Calculated properties

scandium hafnium zirconium nitride (ScHf3Zr2N6) in C2/m | r2SCAN | elastic constant (C11): 524 GPa | elastic constant (C12): 123 GPa | elastic constant (C13): 127 GPa | elastic constant (C22): 475 GPa | elastic constant (C23): 193 GPa | elastic constant (C33): 461 GPa